r2SCAN+rVV10 gives NaPb2GaI6 (R3) an energy of formation of -0.75 eV/atom.
GGA-PBEsol gives CaLaPd2As2 (P-3m1) an energy of formation of -1.13 eV/atom.